When YPt3Al9 (space group R32) is calculated with DFT-r2SCAN, the states at the Fermi level is 0.14 per eV per atom.